Computed values

compound; space group; functional; remark; result
Sc6CO2N2; C2/m; r²SCAN; -; bulk resistivity times mean free path along the axis where the product is largest 28.2 ×10⁻¹⁶ Ω m²
tetragonal NiCa3N2O; P4/mmm; SevenNet-l3i5 (machine-learned potential); not the ground state; mean atomic volume 15.2 Å³/atom
ScCmCl6; C2; r²SCAN+rVV10 shifted to the HSE06 gap; -; "long-wavelength refractive index 1.80; optical permittivity ε_opt 3.23; RI at 589 nm 1.83; Δn(λ → ∞) 0.044; birefringence at a wavelength of 589 nm 0.049; Abbe coefficient 33"
cubic Ca6Si2ON; Fm-3m; r²SCAN; -; heat of formation -1.22 eV/atom